We ran r²SCAN+U on sodium vanadium jarosite (NaV3(SO4)2(OH)6) and found that its volume of the unit cell (hexagonal axes, 78 atoms) is 773.8 Å³.